First-principles data

According to r2SCAN, tetragonal Li6 S2 Se1 (I4/mmm, No. 139) ((001) in-plane biaxial strain of -0.75%) has a lattice constant a of 4.060 Å, a lattice constant c of 17.45 Å, a density of 2.132 g/cm³, a mean distance to the nearest neighbour of 2.484 Å, a shortest distance from S to its first shell of neighbours of 2.476 Å and a longest distance from S to its first shell of neighbours of 2.479 Å. According to r2SCAN, monoclinic Ir1 Ni2 Sc8 (C2/m, No. 12) has a reflectance (450 nm) of 46 %, a reflectance (550 nm) of 45 %, a reflectance (633 nm) of 49 % and a reflectance (650 nm) of 49 %. At the r2SCAN level, tetragonal Pd9 Y2 Zn1 (P4/mmm, No. 123) shows an interband ε2 (3 eV) of 17 and an interband ε2 (5 eV) of 7.7. At the r2SCAN level, orthorhombic O3 Ru1 (Ama2, No. 40) shows an energy of formation of -0.62 eV/atom. According to PBEsol, a Gd-on-Y substitution (Gd_Y) in AlB2-type YB2 (P6/mmm, No. 191) (on 1 of 18 sublattice sites) has a lattice constant a of 3.274 Å, a lattice constant c of 3.829 Å, a mean distance from the doped site to its 12 nearest neighbours of 2.696 Å and a change in volume per atom of 0.135 %. At the r2SCAN level, cubic Cu1 Ga1 Hf1 Sc1 (F-43m, No. 216) shows an elastic constant (C11) of 143 GPa, an elastic constant (C12) of 97.2 GPa and an elastic constant (C44) of 68.9 GPa. According to r2SCAN, tetragonal Al1 Cu1 Fe1 S4 (P4_122, No. 91) has a resistivity times mean free path along worst axis of 665 ×10⁻¹⁶ Ω m². At the r²SCAN+rVV10 with HSE06 band edges level, R-3m strontium nitride iodide (10-14) deposited on I-42d copper indium diselenide (110), lattice match 2 shows a valence offset (film less substrate) of -0.597 eV and a conduction offset (film less substrate) of 1.46 eV. At the r²SCAN+U+rVV10 level, monoclinic Cl5 Cs1 Cu1 Mn1 (C2/c, No. 15) shows an electrons per atom (filled shells, Cs 5p) of 6.0, a band centre from the valence band top (filled shells, Cs 5p) of -6.51 eV, an electrons per atom (filled shells, Cu 3d) of 9.4, a band centre from the valence band top (filled shells, Cu 3d) of -2.23 eV, an electrons per atom (filled shells, Mn 3d) of 5.2 and a band centre from the valence band top (filled shells, Mn 3d) of -3.31 eV. At the r2SCAN level, rhombohedral Fe1 Mn3 W2 (R-3m, No. 166) shows a net moment of 0.00 μB/atom. According to r²SCAN shifted to the HSE06 gap, RbKF2 (R-3m) has an onset of direct absorption at 1 per μm of 7.99 eV, a calculated onset above band gap of 0.03 eV, an onset of direct absorption at 10 per μm of 8.85 eV, a direct absorption at 589 nm of 0.00 per μm and an efficiency of an ideal solar cell 0.5 μm thick by direct absorption of 0.0 %. At the r2SCAN level, orthorhombic Ba2 In1 O5 Tl1 (Ima2, No. 46) shows a field gradient Vzz (In) of 15.1 ×10²¹ V/m², a field gradient's asymmetry (In) of 0.07, a quadrupole coupling size (In) of 282 MHz and a highest NQR line (In) of 46.9 MHz.